Simulation summary

## PdAu [C2/m, no. 12]
MS-PBEl results
cell volume: 126.8 Å³
number of atoms in the cell: 8

## NbZrInC [P-3m1]
SevenNet-l3i5 (machine-learned potential) results
unit cell volume (8 atoms): 139.0 Å³
volume per atom: 17.38 Å³

## Sn5SSe2Te2 [Imm2]
PET-MAD-S 1.6 (machine-learned potential) results
unit cell volume: 589.5 Å³
number of formula units Z: 2

## Ag2ZnZr2F14 [C2/m, no. 12]
r2SCAN results
unit cell volume (38 atoms): 548.7 Å³

## Cu3PTe4 [P-43m, no. 215]
HSE06 results
cell volume: 206.8 Å³
number of formula units Z: 1

## CuScSe2 [I-42d, no. 122]
PBEsol results
unit cell volume (16 atoms): 376.2 Å³

## CaLu2Rh2GeSi2 [Cmcm]
r2SCAN results
cell volume V (Z = 4): 601.3 Å³

## HfV2Mo3Si3 [Amm2]
MACE-MPA-0 (machine-learned potential) results
conventional cell volume: 269.3 Å³
number of atoms in the cell: 18

## Ta6AuSb [Pm-3, no. 200]
AM05 results
conventional cell volume: 141.6 Å³
number of atoms in the cell: 8

## antifluorite magnesium methanide
PET-OMat-S (machine-learned potential) results
conventional cell volume (Z = 4): 163.0 Å³

## MgZn3S2Se2 [P3m1, no. 156]
PBE results
volume of the conventional unit cell: 180.7 Å³
number of formula units Z: 1

## Zr3Ta6PbSnC7 [P3m1, no. 156]
r2SCAN results
conventional cell volume: 254.0 Å³
number of formula units Z: 1
volume per atom: 14.11 Å³